Q: What does r²SCAN give for the point defect V_Si× in orthorhombic copper zinc silicon selenide (Si-rich growth conditions)?
A: The unrelaxed formation energy E_f is 3.42 eV.

Task: estimate the GGA-PBEsol result for RbCdAlBr6 (space group P312).
Answer: lowest optical phonon frequency at Γ (imaginary shown as negative) 33.47 1/cm, mean electronic dielectric constant ε∞ 3.210, direction-averaged n(0) 1.792 and Δn (ne − no) -0.179

Q: What does r²SCAN+rVV10 give for β-zirconium nitride bromide (T = 300 K)?
A: The median heat-carrier MFP is 53 nm, the thermal-conductivity-weighted median phonon group velocity is 2.8 km s⁻¹ and the median lifetime of the phonons responsible for heat conduction is 16 ps.

Q: What does vdW-DF3-opt2 give for Ti2ZrRh (space group P4/mmm)?
A: The enthalpy of formation is -0.42 eV atom⁻¹.

Q: What does r²SCAN with HSE06 band edges give for As vacancy in CaAs2O6 (space group P-31m)?
A: The FWHM at 300 K of the luminescence from electron capture by a centre of charge 0 is 0.90 eV.

Q: What does r²SCAN + SOC give for Mn2(SO4)(OH)2 (space group C2/c)?
A: The magnetocrystalline anisotropy constant is 0.17 MJ/m³ and the MCA energy is 0.063 meV per magnetic atom.

Q: What does r²SCAN give for RaZnOS (space group Cmcm)?
A: The conduction-band effective mass along a is 0.17 m₀, the me* along b is 0.25 m₀ and the electron effective mass me* along the c direction is 0.38 m₀.

Task: estimate the r²SCAN+rVV10 result for the 121Sb Mössbauer spectrum of Bi3Sb2Te2 (space group C2/m).
Answer: δIS (Sb, rel. to InSb) -1.57 mm/s, Mössbauer quadrupole coupling of antimony -5.28 mm/s, Vzz(Sb) 12.0 ×10²¹ V/m² and ηQ(Sb) 0.38

Task: estimate the r²SCAN with HSE06's shift result for amorphous (SiO2)0.551(B2O3)0.232(Al2O3)0.217 (remark: a learned potential made the glass).
Answer: calculated Tauc-plot optical bandgap 6.814 eV and refractive index at 633 nm 1.527

Task: estimate the r²SCAN result for BaMg3(CO3)4 (space group R32).
Answer: average on-site force constant of Ba 160 N/m, average on-site force constant of Mg 145 N/m, average on-site force constant of C 908 N/m and average on-site force constant of O 405 N/m

Q: What does r²SCAN+rVV10 give for triclinic HfZrO4 (101) [baddeleyite (-101)] with an orthorhombic Cu3Al (100) overlayer (remark: this method failed a lab check: work of separation)?
A: The work of separation is 1.31 J m⁻².

Task: estimate the r²SCAN result for Y4C2O (space group Imma).
Answer: minimum Y–C interatomic distance 2.45 Å and minimum Y–O interatomic distance 2.51 Å